r2SCAN meta-GGA gives Cu3Au2 in Immm an unscreened Drude ħω_p of 7.72 eV, a minimum Drude plasma frequency over polarization directions of 7.54 eV, a Q_LSP (−ε′/ε″) at 633 nm of 1.1, a percentage of solar radiation absorbed by an opaque slab of 22 %, a visible light transmittance of a 10 nm film of 37 % and a width of the photon-energy range with hyperbolic dispersion of 0.00 eV.